Simulation summary

CdSe(100) [F-43m] on top of CuSbS2(001) [Pnma] | r2SCAN+rVV10 | work of separation 0.468 J m-2 | closest atomic contact across the interface 2.62 angstrom | dipole potential step across the interface 0.636 eV
Au(100) [Fm-3m] on top of In4Sn3O12(001) [P-1] | r2SCAN+rVV10 (remark: this method failed a lab check: work of separation) | work of separation 1.12 J m-2